Computed values

Within r2SCAN meta-GGA, Ca2BiO4 in Fd-3m is found to have a mean Bader charge (Ca) of 1.57 e, a mean Bader charge (Bi) of 2.04 e and a mean Bader charge (O) of -1.29 e.
Within r2SCAN meta-GGA, rhombohedral TiKS2 in R-3m, no. 166 is found to have a mean Bader charge (K) of 0.79 e, a mean Bader charge (Ti) of 1.74 e and a mean Bader charge (S) of -1.27 e.
Within r2SCAN meta-GGA, tetragonal SnAl4Au3Y2 in P-4m2, no. 115 is found to have a mean Bader charge (Y) of 1.72 e, a mean Bader charge (Au) of -2.89 e, a mean Bader charge (Al) of 1.55 e and a mean Bader charge (Sn) of -1.00 e.
Within r2SCAN meta-GGA, monoclinic Ce3Sb2N2 in C2/m, no. 12 is found to have a mean Bader charge (Ce) of 1.78 e, a mean Bader charge (Sb) of -1.16 e and a mean Bader charge (N) of -1.51 e.
Y3ScPd12 in P4/mmm was studied in r2SCAN meta-GGA, where its mean Bader charge (Y) equals 1.73 e, its mean Bader charge (Sc) equals 1.67 e and its mean Bader charge (Pd) equals -0.57 e.
orthorhombic GaAuAg2 in Pnma, no. 62 was studied in r2SCAN meta-GGA, where its mean Bader charge (Ag) equals 0.04 e, its mean Bader charge (Au) equals -0.61 e and its mean Bader charge (Ga) equals 0.53 e.
orthorhombic Ca2PF in Pmmn, no. 59 was studied in r2SCAN meta-GGA, where its mean Bader charge (Ca) equals 1.48 e, its mean Bader charge (P) equals -2.08 e and its mean Bader charge (F) equals -0.88 e.
RbAuF6 in R-3 was studied in r2SCAN meta-GGA, where its mean Bader charge (Rb) equals 0.94 e, its mean Bader charge (Au) equals 2.21 e and its mean Bader charge (F) equals -0.53 e.
monoclinic SbSe in C2/m, no. 12 was studied in r2SCAN+rVV10, where its mean Bader charge (Sb) equals 0.64 e and its mean Bader charge (Se) equals -0.64 e.
Within r2SCAN+U, Mg14ZnCoO16 in Pmmm is found to have a mean Bader charge (Mg) of 1.74 e, a mean Bader charge (Zn) of 1.30 e, a mean Bader charge (Co) of 1.32 e and a mean Bader charge (O) of -1.69 e.
Within r2SCAN meta-GGA, tetragonal Ga7CuLa2 in P4mm, no. 99 is found to have a mean Bader charge (La) of 1.47 e, a mean Bader charge (Cu) of -0.54 e and a mean Bader charge (Ga) of -0.34 e.
Within r2SCAN+rVV10, tetragonal SnIn2Te in I-42d, no. 122 is found to have a mean Bader charge (In) of 0.45 e, a mean Bader charge (Sn) of -0.23 e and a mean Bader charge (Te) of -0.67 e.
Within r2SCAN meta-GGA, orthorhombic Mg4ScY in Immm, no. 71 is found to have a mean Bader charge (Y) of 0.71 e and a mean Bader charge (Sc) of 0.37 e.
orthorhombic Ca3O6As in Cmc21, no. 36 was studied in r2SCAN meta-GGA, where its mean Bader charge (Ca) equals 1.61 e, its mean Bader charge (As) equals 2.77 e and its mean Bader charge (O) equals -1.26 e.
trigonal V2InBiO8 in P-3m1, no. 164 was studied in r2SCAN meta-GGA, where its mean Bader charge (Bi) equals 2.09 e, its mean Bader charge (In) equals 2.08 e, its mean Bader charge (V) equals 2.26 e and its mean Bader charge (O) equals -1.09 e.
Within r2SCAN+rVV10, GaNbO4 in I-4 is found to have a mean Bader charge (Ga) of 2.04 e, a mean Bader charge (Nb) of 2.80 e and a mean Bader charge (O) of -1.21 e.